First-principles data

- cubic Co4Fe8Si3Ge [#215]: hybrid DFT (HSE06) calculated band gap 0.00 eV